First-principles data

At the DFT (r2SCAN) level, AsScTe (Pnma) shows a first-neighbor distance r(As–As) of 2.57 Å, a NN Sc–As separation of 2.87 Å and a NN Sc–Te separation of 2.99 Å.
At the r²SCAN+rVV10 level, C5H5ClN2 (P2_1/c) shows a NN H–N separation of 1.01 Å, a NN C–H separation of 1.08 Å, a NN C–N separation of 1.34 Å, a first-neighbor distance r(C–C) of 1.37 Å and a NN C–Cl separation of 1.74 Å.
According to DFT (r2SCAN), Ag9MgZn2 (P4/mmm) has a first-neighbor distance r(Ag–Ag) of 2.85 Å, a NN Ag–Zn separation of 2.85 Å and a NN Mg–Ag separation of 2.88 Å.
At the r²SCAN+rVV10 level, C10H10AuN2S8 (P-1) shows a NN H–C separation of 1.09 Å, a NN N–C separation of 1.31 Å, a first-neighbor distance r(C–C) of 1.39 Å, a NN C–S separation of 1.71 Å and a NN Au–S separation of 2.32 Å.
According to DFT (r2SCAN), Ta3RhPt2 (P4/mmm) has a NN Ta–Rh separation of 2.77 Å, a first-neighbor distance r(Pt–Pt) of 2.81 Å and a first-neighbor distance r(Ta–Ta) of 2.81 Å.
According to r²SCAN+U+rVV10, Br6InTiTl2 (P-1) has a NN Ti–Br separation of 2.58 Å, a NN In–Br separation of 3.16 Å and a NN Tl–Br separation of 3.30 Å.
At the r²SCAN+rVV10 level, AgO3Se (C2/m) shows a NN Se–O separation of 1.68 Å and a NN Ag–O separation of 2.12 Å.
At the DFT (r2SCAN) level, K4MoNp3O12 (Im-3m) shows a NN Mo–O separation of 1.94 Å, a NN Np–O separation of 2.11 Å and a NN K–O separation of 2.98 Å.
According to DFT (r2SCAN), Au2Na6Pd (R-3m) has a NN Pd–Au separation of 2.67 Å, a NN Na–Au separation of 2.89 Å and a NN Na–Pd separation of 3.01 Å.
At the r²SCAN+rVV10 level, Nb(PF6)F4 (P-1) shows a NN P–F separation of 1.56 Å and a NN Nb–F separation of 1.81 Å.
According to DFT (r2SCAN), C2S2ScTi3 (P3m1) has a NN Ti–C separation of 2.17 Å, a NN Sc–C separation of 2.28 Å and a NN Ti–S separation of 2.51 Å.
According to r²SCAN+U, NiO9Se3Sr2 (P-1) has a NN Se–O separation of 1.68 Å, a NN Ni–O separation of 2.03 Å and a NN Sr–O separation of 2.50 Å.
At the r²SCAN+rVV10 level, CuGaLa2Se5 (Cmc2_1) shows a NN Cu–Se separation of 2.33 Å, a NN Ga–Se separation of 2.38 Å and a NN La–Se separation of 2.98 Å.
According to DFT (r2SCAN), CaGe2Mg2 (I4/mmm) has a first-neighbor distance r(Ge–Ge) of 2.51 Å, a NN Mg–Ge separation of 2.72 Å and a NN Ca–Ge separation of 3.36 Å.
According to DFT (r2SCAN), Ag8Zn (I4/mmm) has a first-neighbor distance r(Ag–Ag) of 2.83 Å and a NN Ag–Zn separation of 2.86 Å.
According to DFT (r2SCAN), Hf3Ni3Sb4 (I-43d) has a NN Ni–Sb separation of 2.52 Å and a NN Hf–Ni separation of 2.77 Å.